formula, symmetry, case, theory, N(E) within ~0.2 eV of E_F [states/eV per atom]
ZrNiGe, P4/nmm, "(001) surface, 12.8 Å film", r²SCAN+rVV10, 0.406